| crystal | symmetry | case | theory | remark | result |
|---|---|---|---|---|---|
| monoclinic V2S5 | P2_1/m | - | rVV10 | - | wavenumber of the lowest-lying optical phonon at the Brillouin zone centre (negative if imaginary) 71.34 cm-1 |
| hexagonal ZnMoN2 | P6_3/mmc | - | r2SCANh | without LO-TO splitting | top zone-centre optical mode 756 cm-1 |
| monoclinic Sb2Ga2S5Se | C2 | - | DFT-r2SCAN | - | calculated smallest valence-to-conduction band gap at the same k-point 1.700 eV |
| monoclinic K2NaBP2 | C2/m | (31-2) surface plane | DFT-r2SCAN | - | surface energy σ 0.35 J/m^2 |
| MnNiSeS | Pmm2 | +1% uniaxial strain along [010] | r2SCAN+rVV10 | - | electronic DOS in a window of about ±0.2 eV centered on the Fermi energy 0.483 states/eV per atom; avg. Fermi velocity v_F 3.384 10⁵ m/s; energy difference ΔE with respect to the unstrained lattice 0.708 meV atom⁻¹; uniaxial stress (tension positive) 1.369 GPa |
| Hf(0001) on tetragonal YSi2(001) | - | - | r2SCAN+rVV10 | - | ideal work of separation (W_sep) 3.72 J/m^2; minimum distance across the interface d_min 2.59 Å; Φ(Hf) − Φ(YSi2) 0.10 eV |
| CaP2N4 | Cc | holes | r2SCAN + spin-orbit coupling | - | thermoelectric power (TEP) at 600 K with doping of 1e+18 per cubic centimetre 708 μV/K; thermoelectric power (TEP) at 600 K with doping of 1e+19 per cubic centimetre 510 μV/K; thermoelectric power (TEP) at 600 K with doping of 1e+20 per cubic centimetre 314 μV/K; thermoelectric power (TEP) at 600 K with doping of 1e+21 per cubic centimetre 129 μV/K |
| URuGa | P-62m | - | DFT-r2SCAN | - | U magnetic moment 1.87 μB |